1. BaCaAg2Sn2 (Imm2), biaxial ε_∥ = -0.75%, (100) plane: PBEsol lowest ω_opt(Γ) (< 0 if imaginary) 48.93 cm-1
2. FeAlN2 (Pna21): HSE06 computed energy band gap 3.3 eV
3. Ca3Ag2Al4 (C2/m): r2SCAN shortest Al–Al bond length 2.67 angstrom, nearest-neighbour bond length d(Ag–Al) 2.70 angstrom, nearest-neighbour bond length d(Ca–Ag) 3.11 angstrom, nearest-neighbour bond length d(Ca–Al) 3.11 angstrom
4. LaTh4N5 (I4/m): r2SCAN bulk modulus K 174 GPa
5. TlCaTmBr6 (P-31c): r²SCAN+rVV10 (remark: 4f levels left out) E above hull 19 meV per atom, calculated density 4.68 g/cm^3, formation enthalpy with spin-orbit coupling -1.896 eV per atom
6. Zr3As4 (I-43d): PET-OMat-S (machine-learned potential) lowest ω_opt(Γ) (< 0 if imaginary) 75.96 cm-1
7. TaWN (P31m): r²SCAN+D3(BJ)-ATM average DOS within approximately ±0.2 eV of the Fermi level 0.449 states/eV per atom
8. TiNbNi (Fmmm): r2SCAN E_form -0.2 eV per atom
9. rocksalt ZrN, biaxial ε_∥ = -1.6%, (110) plane: PBEsol computed energy band gap 0.0 eV [observed: unstrained ZrN (NaCl type, Fm-3m): band gap = 0 eV (a metal, no gap)]
10. Zr2Ru5ZnB2 (P4/mbm): r2SCAN spectral reflectance R(λ) at 450 nm 52 %, spectral reflectance R(λ) at 550 nm 46 %, spectral reflectance R(λ) at 633 nm 49 %, spectral reflectance R(λ) at 650 nm 49 %
11. Ba4Pt3Ge (Pmm2): r2SCAN electronic density of states N(E_F) with SO coupling 0.43 per eV per atom
12. Mg5Ni6Si (Immm): r2SCAN Ni-3d N(E_F) per eV per Ni atom 0.70, Si-3p N(E_F) per eV per Si atom 0.41
13. CaZrGeO5 (P-1): r²SCAN+rVV10 bulk modulus K 116 GPa
14. Aurivillius-phase Bi2W2O9 (Pbcn), Sn atom occupying a Bi lattice site: r²SCAN with HSE06 band edges ZPL energy for hole capture by the -1 charge state 2.19 eV, reorganisation energy λ for hole capture by a centre of charge -1 1.01 eV, mean energy of the phonons coupled to hole capture by a centre of charge -1 53 meV, lower bound on the Huang–Rhys factor S for hole capture in charge state -1 18.9, ΔE_b (classical, nonradiative hole capture, q = -1) 0.35 eV, emission peak energy for radiative hole capture in charge state -1 1.18 eV
15. Rh2Al9 (P21/c), evaluated at temperature T = 600 K: r2SCAN (remark: metallic, and in good metals electrons carry most of the heat; the lattice part leaves out scattering by electrons, so may be too high) a-axis lattice thermal conductivity 1.4 W m⁻¹ K⁻¹, b-direction phonon thermal conductivity k_ph 1.4 W m⁻¹ K⁻¹, κ_L along c 1.4 W m⁻¹ K⁻¹
16. Ir2BC3 (Fmm2): PBEsol average DOS within approximately ±0.4 eV of the Fermi level 0.231 states/eV per atom, shear modulus (VRH average) 204.7 GPa, polycrystalline transverse sound velocity 3.893 km/s, θ_D^el 621.2 K
17. Zn0.2Mg1.8PN3 (Cmc21), random alloy: HSE06 computed energy band gap 4.9 eV
18. CaSe2 (Pna21): OFR2 E_form -1.4 eV per atom
19. Zr3CdO (Cmcm): r2SCAN magnetization M 0.0 Bohr magnetons per atom
20. tetragonal SiS2 (I-42d), Si vacancy, in the growth that favours it most: r²SCAN with HSE06 band edges (remark: further charges may be stable) defect formation enthalpy with the Fermi energy at midgap 2.27 eV
21. TaNiRuCu (Pmmm): r2SCAN (remark: metallic, and in good metals electrons carry most of the heat) electronic heat conductivity λ_e at room temperature by the Wiedemann–Franz–Lorenz law 54 W m⁻¹ K⁻¹, Pugh's ratio B/G 2.24, speed of sound (longitudinal) 5.49 km/s, transverse sound velocity 2.90 km/s, mean acoustic wave velocity 3.25 km/s, θ_D 409 K, minimal lattice thermal conductivity (k_min) 1.1 W m⁻¹ K⁻¹
22. KAsSe2 (Cc): r²SCAN+rVV10 bulk modulus K 15 GPa
23. Ag4ZrSe4 (I-42m), conduction-band electrons: HSE06+SOC peak τ-scaled power factor σS²/τ at room temperature 2.4 ×10¹⁰ W/(m K² s), peak τ-scaled power factor σS²/τ at 600 K 6.6 ×10¹⁰ W/(m K² s), peak τ-scaled power factor σS²/τ at 900 K 12 ×10¹⁰ W/(m K² s)
24. Hf2TiNi2Pd2As4 (Pm): r2SCAN rigidity modulus 63.2 GPa, Young's modulus E 165 GPa, Poisson ratio 0.31, calculated density 9.56 g/cm^3, hydrostatic bulk modulus 143 GPa, A^U 0.18
25. MoCl6 (P-31m), at a pressure of 1.5 GPa: LDA lowest ω_opt(Γ) (< 0 if imaginary) 94.00 cm-1
26. TiTaNbMo3 (Cmm2): rev-vdW-DF2 average volume per atom 16 Å³/atom
27. In (101) [I4/mmm] grown on Co2MnSi (111) [Fm-3m]: r²SCAN+rVV10 ideal work of separation 2.83 J m⁻², smallest cross-interface atomic separation 2.52 angstrom, contact potential -0.01 eV
28. Y2MgRu2 (C2/c): r2SCAN ρ × λ (worst axis) 48.3 ×10⁻¹⁶ Ω m², current spin polarization 8 %
29. YPd7Sb2 (I4/mmm): r2SCAN occupation n_4d per Y atom 2.0, occupied Y 4d band center relative to the Fermi level -3.03 eV, occupation n_4d per Pd atom 9.3, occupied Pd 4d band center relative to the Fermi level -3.19 eV, occupation n_5s per Sb atom 1.6, occupied Sb 5s band center relative to the Fermi level -10.30 eV
30. LiBaHoTe3 (Cmcm): r²SCAN+rVV10 shifted to the HSE06 gap static index of refraction (electronic only) 2.64, electronic dielectric constant 6.98, refractive index at 589 nm 2.99, birefringence Δn at long wavelengths 0.087, birefringence value (Δn) at λ = 589 nm 0.288, lowest photon energy with direct absorption coefficient α_dir ≥ 1 μm⁻¹ 2.17 eV
31. Tl3Sc2InSe6 (C2/m): r²SCAN+rVV10 occupation n_6s per Tl atom 1.9, centroid of the occupied Tl 6s PDOS (E_VBM = 0) -5.29 eV, occupation n_6p per Tl atom 1.0, occupation n_3d per Sc atom 1.6, occupation n_5s per In atom 1.0, centroid of the occupied In 5s PDOS (E_VBM = 0) -6.74 eV
32. Mg3CrN4 (Pmn21): r²SCAN+SOC spin splitting of the valence band 0.00 meV, conduction-electron spin splitting 0.00 meV